Simulation summary

- tetragonal Ge2 La2 N1 Y2 in I4/mmm, tetragonal: r2SCAN meta-GGA field gradient Vzz (Ge) -2.48 ×10²¹ V/m², field gradient's asymmetry (Ge) 0.00, quadrupole coupling size (Ge) 11.7 MHz, highest NQR line (Ge) 1.96 MHz, field gradient Vzz (N) 3.20 ×10²¹ V/m², field gradient's asymmetry (N) 0.00
- Ti3Nb2Cr2 in C2/m, on the lattice of Ti3Nb2Mo2: r2SCAN-L density of states within about 0.2 eV of the Fermi level 1.490 states/eV per atom
- orthorhombic Cu4 Fe1 Ge2 S8 Zn1 in Amm2, orthorhombic: r2SCAN meta-GGA mean phonon frequency (Cu) 122 cm-1, mean phonon frequency (Zn) 142 cm-1, mean phonon frequency (Fe) 177 cm-1, mean phonon frequency (Ge) 200 cm-1, mean phonon frequency (S) 276 cm-1
- double perovskite NaPr2IrO6(010) slab, top layer O, then O and Pr: r2SCAN meta-GGA surface energy 1.3 J/m²
- Ge3SeS2 in P21/m, holes: HSE06+SOC Seebeck coefficient at 900 K (doping 1e+18 per cm³) 402 μV/K, Seebeck coefficient at 900 K (doping 1e+19 per cm³) 419 μV/K, Seebeck coefficient at 900 K (doping 1e+20 per cm³) 231 μV/K, Seebeck coefficient at 900 K (doping 1e+21 per cm³) 83 μV/K
- monoclinic Ba1 F10 Zr2 in C2/c, monoclinic: r2SCAN meta-GGA energy above hull 14 meV/atom, cohesive energy 5.82 eV/atom, density 4.24 g/cm³; vs lab value: Ba1 F10 Zr2 (β): density = 4.35 g/cm³
- hexagonal Al3 Ca3 Si2 Zn1 in P-62m, hexagonal: r2SCAN meta-GGA elastic constant (C11) 111 GPa, elastic constant (C12) 41.4 GPa, elastic constant (C13) 36.3 GPa, elastic constant (C33) 126 GPa, elastic constant (C44) 60.2 GPa
- hexagonal Au3 Li1 Na2 in P63/mmc, hexagonal: r2SCAN meta-GGA bulk modulus 57 GPa
- triclinic C10H12Br4CoN2 in P-1, triclinic: HSE06 hybrid DFT calculated band gap 3.6 eV
- monoclinic K2 Pa1 Te4 Tl1 in P2/m, monoclinic: r2SCAN+rVV10 electron density of states mass 13 m_e, effective density of conduction states at 300 K 1.2e+21 per cm³, distance to the next conduction band 0.01 eV, hole mass 0.75 m_e, hole density of states mass 0.92 m_e, effective density of valence states at 300 K 2.2e+19 per cm³
- trigonal Ca3 Ni1 Si6 in P-3m1, trigonal: GGA-PBEsol shear modulus 50 GPa, Young's modulus 123 GPa
- EuOs2P2 in I4/mmm: r2SCAN meta-GGA states at Fermi level with spin-orbit coupling 0.54 per eV per atom